First-principles data

Ta2IrSe6 (C2/m), 193Ir nuclear gamma resonance (NGR) spectrum by r2SCAN+rVV10 → iridium isomer shift referenced to metallic iridium -1.14 mm/s
La2Ni3IrSn4 (P-4m2), 193Ir nuclear gamma resonance (NGR) spectrum by r2SCAN → iridium isomer shift referenced to metallic iridium -0.21 mm/s